BiO2 (space group Pmc21) | r2SCAN meta-GGA | electron Fröhlich coupling constant 2.52 | electron polaron stabilization energy 116 meV | Fröhlich α (holes) 4.59 | hole polaron binding energy 223 meV | mean longitudinal optical phonon energy 46 meV
CaCd2As2 (space group P-3m1) | r2SCAN meta-GGA | electron Fröhlich coupling constant 0.271 | electron polaron stabilization energy 7.0 meV | electron-polaron mass m_pol 0.086 m_0 | Fröhlich α (holes) 0.500 | hole polaron binding energy 13 meV | hole polaron effective mass 0.34 m_0
Ba2 Se3 Zn1 (space group #62) | r2SCAN+rVV10 and r2SCAN | electron Fröhlich coupling constant 1.71 | electron polaron stabilization energy 39 meV | electron-polaron mass m_pol 0.66 m_0 | Fröhlich α (holes) 2.22 | hole polaron binding energy 52 meV
stillwellite-type BaBPO₅ | r2SCAN meta-GGA | electron Fröhlich coupling constant 2.82 | electron polaron stabilization energy 162 meV | electron-polaron mass m_pol 0.88 m_0 | Fröhlich α (holes) 5.82 | mean longitudinal optical phonon energy 55 meV
F2 Nb1 S2 (space group #2) | r2SCAN+rVV10 and r2SCAN | electron Fröhlich coupling constant 1.74 | electron polaron stabilization energy 101 meV | Fröhlich α (holes) 2.50 | hole polaron binding energy 145 meV | mean longitudinal optical phonon energy 56 meV
Al1 Lu3 O6 (space group #148) | r2SCAN meta-GGA | electron Fröhlich coupling constant 1.55 | electron polaron stabilization energy 121 meV | electron-polaron mass m_pol 0.54 m_0 | Fröhlich α (holes) 4.17 | hole polaron binding energy 341 meV
Nb1 O2 (space group #14) | r2SCAN meta-GGA | electron Fröhlich coupling constant 1.03 | electron polaron stabilization energy 58 meV | electron-polaron mass m_pol 1.9 m_0 | Fröhlich α (holes) 1.41 | hole polaron binding energy 81 meV | mean longitudinal optical phonon energy 56 meV
Br5 Cs3 Zn1 (space group #140) | r2SCAN+rVV10 and r2SCAN | electron Fröhlich coupling constant 3.52 | electron polaron stabilization energy 51 meV | electron-polaron mass m_pol 0.86 m_0 | mean longitudinal optical phonon energy 14 meV
CaPdTeO6 (space group P-31c) | r2SCAN meta-GGA | electron Fröhlich coupling constant 4.99 | electron polaron stabilization energy 303 meV | Fröhlich α (holes) 4.16 | hole polaron binding energy 260 meV | mean longitudinal optical phonon energy 58 meV
Ca3 O6 U1 (space group #148) | r2SCAN meta-GGA | electron Fröhlich coupling constant 11.5 | Fröhlich α (holes) 4.82 | hole polaron binding energy 363 meV | hole polaron effective mass 15 m_0 | mean longitudinal optical phonon energy 70 meV
Li6O(PO4)Br (space group F-43m) | r2SCAN meta-GGA | electron Fröhlich coupling constant 3.10 | electron polaron stabilization energy 188 meV | electron-polaron mass m_pol 1.1 m_0 | mean longitudinal optical phonon energy 58 meV
Bi1 O3 Sc1 (space group #161) | r2SCAN meta-GGA | electron Fröhlich coupling constant 1.94 | electron polaron stabilization energy 123 meV | electron-polaron mass m_pol 0.97 m_0 | mean longitudinal optical phonon energy 62 meV